First-principles data

1. CuAuZn4 (space group P4/mmm): r²SCAN conventional cell volume 84.14 Å³, number of formula units Z 1